Simulation summary

We ran SG4 on RbFrSe3S in Cm, no. 8 (remark: doubtful: the cell and its end members may not have kept one structure) and found that its energy of mixing from FrRbSe4 and FrRbS4 in the C2/m structure is 12.74 meV/atom.